Simulation summary

compound; symmetry; theory; remark; result
tetragonal PrSeF; P4/nmm; r²SCAN+rVV10; 4f moments left out; total magnetic moment 0.00 μB per formula unit
MgMnSn2H6; Amm2; DFT (PBE); another spin order may be lower; total magnetic moment per formula unit 2.45 μB